DFT results

Task: estimate the MACE-MPA-0 (machine-learned potential) result for Sr2RuSnO6 (space group C2/m).
Answer: unit cell volume (20 atoms) 265.4 Å³

Task: estimate the DFT (r2SCAN) result for LiHfPd₂ (space group Fm3̄m).
Answer: cell volume V 255.5 Å³ and number of atoms in the cell 16

Task: estimate the HSE06+D3(BJ) result for C₄₂H₂₄N₁₆S₂ (space group P1̄).
Answer: cell volume (84 atoms) 945.7 Å³

Q: What does DFT (r2SCAN) give for Na₂RuBr₆ (space group Fm3̄m)?
A: The cell volume (Z = 4) is 1047 Å³ and the volume per atom is 29.10 Å³.

Task: estimate the DFT-PBE result for In6Ga4P6SbAs3 (space group Pm).
Answer: unit cell volume 520.9 Å³ and number of formula units Z 1

Task: estimate the PET-OMat-S (machine-learned potential) result for KInMo₂O₈ (space group P3̄m1).
Answer: unit-cell volume 224.7 Å³ and number of formula units Z 1

Q: What does DFT-PBEsol give for brannerite-type MnV₂O₆ (space group C2/m)?
A: The conventional cell volume is 194.8 Å³, the number of formula units Z is 2 and the volume per atom is 10.82 Å³.

Task: estimate the hybrid DFT (HSE06) result for In₆NP₄As (space group R3).
Answer: cell volume (hexagonal axes) 863.5 Å³ and number of atoms in the cell 36

Q: What does hybrid DFT (HSE06) give for Hf4IrAu (space group P4/mmm)?
A: The cell volume (Z = 1) is 118.0 Å³.

Q: What does DFT (r2SCAN) give for La₁₃Mn₂Ag₄ (space group Immm)?
A: The conventional cell volume is 1236 Å³ and the number of atoms in the cell is 38.

Task: estimate the DFT (LDA) result for Be2Ta3 (space group P4/mbm).
Answer: conventional cell volume 135.4 Å³ and number of formula units Z 2

Task: estimate the PET-OMat-S (machine-learned potential) result for Cs₂Te₃ (space group Cmc2₁).
Answer: unit cell volume (20 atoms) 966.4 Å³ and volume per atom 48.32 Å³